Simulation summary

r²SCAN+rVV10 predicts that La$_2$IrBr (R$\bar{3}$m) has a σ$_{abs}$/V for a small spherical nanoparticle in water at λ = 400–700 nm of 11 μm²/μm³ and a σ$_{abs}$/V for a small spherical nanoparticle in water at λ = 700–1350 nm of 10 μm²/μm³. r²SCAN predicts that Ag$_2$HgSiSe$_2$S$_2$ (C2) has a largest linear electro-optic coefficient of 16.4 pm/V, a maximum electro-optic figure of merit n³r of 351 pm/V and a max. EO figure of merit n³r/ε$_r$ (ε$_r$ parallel to the field) of 24.7 pm/V.